Calculated properties

According to DFT (r2SCAN), Ir₂SnSi₂ [#139] has an interband ε_2 at 3 eV of 11 and an interband ε_2 at 5 eV of 11.
At the DFT (r2SCAN) level, PdGaSn [#216] shows an interband ε_2 at 0.5 eV of 23, an interband ε_2 at 0.75 eV of 16, an interband ε_2 at 1 eV of 15, an interband ε_2 at 1.25 eV of 15, an interband ε_2 at 1.5 eV of 15 and an interband ε_2 at 2 eV of 25.